DFT results

Calculations on LuYTl6 (P4/mmm, #123) with r2SCAN meta-GGA yield a cell volume V of 209.4 Å³ and a number of formula units Z of 1.

With r2SCAN meta-GGA, we obtain for Al2In4PAs5 (P1, #1) a cell volume V of 311.5 Å³ and a number of formula units Z of 1.